Calculated properties

wurtzite Si0.5Ge0.5 (P63mc), ε_biax = -0.8% in the (0001) plane by GW (G₀W₀@PBE) => calculated band gap 0.9 eV [measured: Si0.5Ge0.5 (alloy, amorphous): optical gap = 1.45 eV (film, hydrogenated a-Si,Ge:H, about 50 at.% Ge, glow discharge, Tauc plot)]
LaLuGe2Cl14 (P3) by HSEsol => volume 38 Å³/atom